Calculated properties

AlNiTa (space group No. 216)
functional: r2SCAN
M_tot per f.u.: 0.00 μ_B

HfV2 (space group R-3m)
functional: PBE
magnetic moment: 0.00 μB/formula unit

Au₄Pd₃Th (space group No. 99)
functional: r2SCAN
total magnetic moment per formula unit: 0.00 μB

DyHO₂ (space group No. 11)
functional: r2SCAN
remark: 4f moments left out
magnetic moment: 0.00 μB/formula unit